Calculated properties

SiSe (P63mc) by HSE06 → calculated smallest direct band-gap energy E_g,dir 2.76 eV, density 2.69 g/cc, decomposition energy ΔE_d (compound minus competing phases) 456 meV/atom
K4Nb6O17 (tetrapotassium hexaniobate) (No. 33) by revPBE+D3 → calculated smallest direct band-gap energy E_g,dir 2.91 eV; vs experiment: band gap = 3.3 eV (approximate value)
FePaV2O8 (Cm) by HSE06 → calculated smallest direct band-gap energy E_g,dir 2.00 eV, calculated band gap in the presence of spin-orbit coupling 1.86 eV
NdBa2SbO6 (No. 148) by HSE06 (remark: 4f levels left out) → calculated smallest direct band-gap energy E_g,dir 5.92 eV
Ni2O(SO4) (C2/m) by HSE06 → calculated smallest direct band-gap energy E_g,dir 3.99 eV
HgIn2NpCl6 (R3) by HSE06 → calculated smallest direct band-gap energy E_g,dir 2.12 eV
CsFeAlH6 (cesium iron aluminum hydride) (No. 12), non-spin-polarized by r²SCAN+rVV10 → calculated smallest direct band-gap energy E_g,dir 2.17 eV
K4US5 (potassium uranium sulfide) (No. 79) by r²SCAN+rVV10 → calculated smallest direct band-gap energy E_g,dir 1.13 eV, calculated band gap in the presence of spin-orbit coupling 0.91 eV
Pb4TiO6 (Cc) by HSE06 → calculated smallest direct band-gap energy E_g,dir 3.37 eV, calculated band gap in the presence of spin-orbit coupling 3.06 eV, calculated E_g^dir (with SOC) 3.12 eV
V2Li4OF7 (No. 8) by HSE06 → calculated smallest direct band-gap energy E_g,dir 1.36 eV
K2HgNp3O12 (potassium mercury neptunium oxide) (No. 12) by HSE06 → calculated smallest direct band-gap energy E_g,dir 2.70 eV
NaBe2(BO3)F2 (C2) by HSE06 → calculated smallest direct band-gap energy E_g,dir 7.97 eV, calculated band gap in the presence of spin-orbit coupling 7.97 eV
C9H9ClO3 (No. 4) by HSE06 → calculated smallest direct band-gap energy E_g,dir 4.32 eV, calculated band gap in the presence of spin-orbit coupling 4.30 eV
Bi2Ni4ZrHf2Sb2 (No. 121) by HSE06 → calculated smallest direct band-gap energy E_g,dir 1.21 eV, calculated band gap in the presence of spin-orbit coupling 0.61 eV, calculated E_g^dir (with SOC) 1.17 eV
Cs6NpO6 (cesium neptunium oxide) (No. 148) by r²SCAN+U → calculated smallest direct band-gap energy E_g,dir 2.54 eV, calculated band gap in the presence of spin-orbit coupling 2.39 eV
Cs2Ba3P4O14 (No. 19) by LAK → calculated smallest direct band-gap energy E_g,dir 5.30 eV
Li2Tl2PuSe4 (lithium thallium plutonium selenide) (No. 12) by HSE06 → calculated smallest direct band-gap energy E_g,dir 1.27 eV
Hg2SiO4 (No. 70) by HSE06 → calculated smallest direct band-gap energy E_g,dir 2.91 eV, calculated band gap in the presence of spin-orbit coupling 2.92 eV, calculated E_g^dir (with SOC) 2.92 eV
DyCrO4 (dysprosium chromate) (No. 98) by HSE06 (remark: 4f levels left out) → calculated smallest direct band-gap energy E_g,dir 2.32 eV
Rb4OBr2 (No. 189) by HSE06 → calculated smallest direct band-gap energy E_g,dir 2.64 eV
CsHg2MnBr8 (P-1) by r²SCAN+U+rVV10 → calculated smallest direct band-gap energy E_g,dir 0.59 eV, calculated band gap in the presence of spin-orbit coupling 0.43 eV
HfRbAsS (No. 11) by r2SCAN → calculated smallest direct band-gap energy E_g,dir 0.52 eV
K3CaNp2O9 (potassium calcium neptunium oxide) (No. 164) by HSE06 → calculated smallest direct band-gap energy E_g,dir 2.39 eV
NaZrBr4 (sodium zirconium bromide) (No. 10) by HSE06 → calculated smallest direct band-gap energy E_g,dir 1.57 eV